Computed values

When FePb2Sb (space group P-1) is calculated with r2SCAN+rVV10, the unit cell volume is 2202 Å³ and the number of atoms in the cell is 80.
When NiLaSrH5 (space group P21/c, no. 14) is calculated with r2SCAN, the unit cell volume is 430.7 Å³ and the number of formula units Z is 4.
We ran SevenNet-0 (machine-learned potential) on Sn2BiLiO6 (space group R3, no. 146) and found that its unit cell volume (hexagonal axes, 30 atoms) is 390.3 Å³.
When Sn2AuPd (space group P-3m1, no. 164) is calculated with PBE, the unit cell volume (Z = 1) is 88.38 Å³.
When Ba3P2 (barium phosphide) (space group I-42d, no. 122) is calculated with r2SCAN+rVV10, the unit cell volume (80 atoms) is 2797 Å³.
When ScY3La2Te6 (space group C2/m, no. 12) is calculated with r2SCAN+rVV10, the unit cell volume is 717.8 Å³ and the number of formula units Z is 2.
When Zn2Pb3S2Te3 (space group Cm, no. 8) is calculated with PBEsol, the unit cell volume (20 atoms) is 591.5 Å³.
When Fe2Ni (space group Cmme) is calculated with MACE-MPA-0 (machine-learned potential), the unit cell volume (Z = 4) is 140.0 Å³.